{"formula": "SrMg₃Ag₂", "sg": "No. 191", "xc": "rev-vdW-DF2", "unit cell volume [Å³]": 143.3, "number of atoms in the cell": 6}
{"formula": "TiWB₄", "sg": "No. 191", "xc": "r2SCAN meta-GGA", "unit cell volume (Z = 1) [Å³]": 51.42}
{"formula": "TaTiCo2", "sg": "P21/m", "xc": "DFT (PBEsol)", "unit cell volume (8 atoms) [Å³]": 106.7, "volume per atom [Å³]": 13.34}
{"formula": "GaAlPSb", "sg": "P3m1", "xc": "PET-OMAD-S (machine-learned potential)", "unit cell volume [Å³]": 96.56, "number of formula units Z": 1}
{"formula": "CsLiH₂O₂", "sg": "No. 6", "xc": "SevenNet-0+D3(BJ) (machine-learned potential)", "unit cell volume [Å³]": 93.30, "number of formula units Z": 1}
{"formula": "bismuth tellurobromide (BiTeBr)", "sg": "No. 11", "xc": "r2SCAN+D3(BJ)", "unit cell volume (6 atoms) [Å³]": 216.5, "volume per atom [Å³]": 36.08}
{"formula": "TaW₂S₂Se₄", "sg": "No. 156", "xc": "rev-vdW-DF2", "unit cell volume (9 atoms) [Å³]": 179.7}
{"formula": "Ca2FeWO6", "sg": "Fm-3m", "xc": "AM05", "remark": "doubtful: the cells may be in different spin or electronic states, so their differences needn't come from the stated change", "unit cell volume [Å³]": 455.6, "number of formula units Z": 4}
{"formula": "Fe3CoB4", "sg": "Pm", "xc": "SevenNet-l3i5 (machine-learned potential)", "unit cell volume (8 atoms) [Å³]": 63.72}
{"formula": "NpIr₂Ge₂", "sg": "No. 139", "xc": "SevenNet-l3i5 (machine-learned potential)", "unit cell volume (Z = 2) [Å³]": 180.6}
{"formula": "MoWS₄", "sg": "No. 187", "xc": "PBE+D3(BJ)", "unit cell volume [Å³]": 104.1, "number of formula units Z": 1, "volume per atom [Å³]": 17.35}
{"formula": "Na₂CdGe₂S₆", "sg": "No. 9", "xc": "revTPSS", "unit cell volume (44 atoms) [Å³]": 1088, "volume per atom [Å³]": 24.72}
{"formula": "MgZnSSe", "sg": "No. 156", "xc": "DFT-LDA", "unit cell volume (12 atoms) [Å³]": 264.4}
{"formula": "BaPtAuGe₂", "sg": "No. 119", "xc": "r2SCAN+SOC", "unit cell volume (Z = 2) [Å³]": 225.3}
{"formula": "NbSSe", "sg": "No. 187", "xc": "DFT-LDA", "unit cell volume (Z = 2) [Å³]": 116.7}
{"formula": "MgGe₂S₂Se", "sg": "No. 139", "xc": "DFT (PBEsol)", "unit cell volume [Å³]": 233.7, "number of formula units Z": 2}